* RhTeCl (C2/m): r²SCAN+rVV10 and r²SCAN dimensionless Fröhlich hole–phonon coupling constant 0.788, polaron binding energy Ep (holes) 19 meV, m* (hole polaron) 1.5 m₀, average longitudinal optical (LO) phonon energy 24 meV
* LiBaP (P6₃/mmc): r²SCAN+rVV10 and r²SCAN dimensionless Fröhlich hole–phonon coupling constant 1.28, polaron binding energy Ep (holes) 40 meV, m* (hole polaron) 0.61 m₀, average longitudinal optical (LO) phonon energy 31 meV
* La2YIn3Te6 (C2/m): r²SCAN+rVV10 and r²SCAN dimensionless Fröhlich hole–phonon coupling constant 0.747, polaron binding energy Ep (holes) 12 meV, m* (hole polaron) 0.22 m₀, average longitudinal optical (LO) phonon energy 16 meV
* YBO3 (Cmcm): DFT (r2SCAN) dimensionless Fröhlich hole–phonon coupling constant 5.73, average longitudinal optical (LO) phonon energy 76 meV